Computed values

- LiBa4W2N7 in P2/c: HSE06 calculated bandgap energy 3.02 eV
- tungsten oxide WO₂ in P4₂/mnm: r2SCAN+U average W Bader charge 2.52 e, average O Bader charge -1.26 e
- scandium gold antimonide Sc₆AuSb₂ in P6̄2m: r2SCAN volume 23.0 Å3/atom
- tetragonal NdOBr(001)/marcasite-type OsSb₂(010): r2SCAN+rVV10 interfacial work of separation 0.20 J/m², shortest distance across the interface 3.50 Å, interface dipole Δ -0.12 eV
- zinc iron sulfide ZnFeS₂ in P4̄m2, temperature: 300: Boltzmann equation in r2SCAN mean relative phonon linewidth at room temperature (BTE, r2SCAN) 1.67 %, wave-like tunneling fraction of the lattice thermal conductivity at room temperature from the Boltzmann transport equation with r2SCAN 0.48 %
- Ti6Mn5Ru in Immm: r2SCAN resistivity × MFP, worst axis 12.5 ×10⁻¹⁶ Ω m², transport spin polarisation -24 %
- AlB2-type VB2 in P6/mmm: SCAN a 2.977 Å, cell parameter along the c axis 3.015 Å [measured: a = 2.998 Å]
- beryllium silver titanium sulfide BeAg₂TiS₄ in I4̄2m, under uniaxial strain of -1% in the [100] direction: HSE06 (remark: without LO-TO splitting) highest Γ-point phonon frequency 489 cm^-1
- copper magnesium indium sulfide Cu₂MgIn₂S₅ in Cm, electrons in the conduction band: r2SCAN with spin–orbit coupling (remark: The undoped crystal's own electrons and holes change the coefficient by 10 μV/K or more up to 10¹⁸ per cm³ at 600 K and up to 10¹⁹ at 900 K, and the second set's often at heavier doping and lower temperature too. Those values hang on the gap, and on giving electrons and holes the same relaxation time. r2SCAN usually makes a gap too narrow) S at carrier concentration 1e+18 cm⁻³ and T = 900 K -193 μV/K, S at carrier concentration 1e+19 cm⁻³ and T = 900 K -199 μV/K, S at carrier concentration 1e+20 cm⁻³ and T = 900 K -87 μV/K
- C₇H₈N₄S in P2₁: HSE06+D3(BJ) calculated Eg (direct) 3.829 eV, reciprocal of the direction-averaged inverse hole effective mass 5.102 m0
- Fe₃CoAl₄ intermetallic in P4/mmm: TM (remark: doubtful: it includes the strain energy of another functional's geometry) formation energy from the elements -0.38 eV/atom
- La3Mg2Au3In in Amm2: r2SCAN EFG tensor eigenvalue Vzz for Mg 0.43 ×10²¹ V/m², asymmetry parameter of the electric field gradient at Mg 0.58, Mg quadrupolar coupling magnitude 2.05 MHz, maximum magnesium nuclear quadrupole resonance (NQR) frequency 0.583 MHz, EFG tensor eigenvalue Vzz for In -6.28 ×10²¹ V/m², asymmetry parameter of the electric field gradient at In 0.19
- Y₄As₃Te in P6₃/mmc: r2SCAN+rVV10 closest Y–As contact distance 2.83 Å, closest Y–Te contact distance 3.15 Å
- Ir₃Zn₅ intermetallic in Cmmm: r2SCAN real part of the dielectric function at 633 nm -0.68, imaginary part of the dielectric function at 633 nm 20
- TbH₂Br in R3̄m: r2SCAN+rVV10 second-order elastic constant C11 140 GPa, second-order elastic constant C12 34.4 GPa, second-order elastic constant C13 8.7 GPa, second-order elastic constant C33 44.9 GPa, second-order elastic constant C44 10.1 GPa, second-order elastic constant C14 -3.1 GPa
- uranium palladium antimonide UPdSb₂ in P4/nmm: r2SCAN volume 23.7 Å3/atom
- Mg2WB6 in P6/mmm: r2SCAN K0 215 GPa
- MgHf₅ intermetallic in P6̄2m: r2SCAN average Mg Bader charge 1.48 e, average Hf Bader charge -0.30 e
- Ba₂Ag₂AsP in P6̄m2, T/K = 300: r2SCAN+rVV10 frequency at 50% cumulative lattice thermal conductivity for 100 nm grains 58 cm^-1, frequency at 90% cumulative lattice thermal conductivity for 100 nm grains 101 cm^-1
- RbPbI3 in I4/mcm, on the lattice of CsPbI3: LDA frequency of the lowest Γ-point optical mode (negative values denote imaginary frequencies) -25.88 cm^-1
- BaRh6As4 in P-6m2: r2SCAN n(As 4p) per atom summed over filled states 3.5, DOS-weighted average of E − EF over occupied As 4p states -4.87 eV
- beta-Zr: PBEsol average DOS within approximately ±0.2 eV of the Fermi level 1.673 states/eV per atom, average electron speed at the Fermi level 4.253 10⁵ m/s
- Mn₂CoIr₉ intermetallic in P4/mmm: r2SCAN with spin–orbit coupling μ_orb of Mn (spins ∥ c) 0.072 Bohr magnetons, orbital moment μL of Mn with magnetisation parallel to [110] 0.074 Bohr magnetons
- Ag₂CdSiTeS₃ in Cm: HSE06 formation energy from the elements -0.47 eV/atom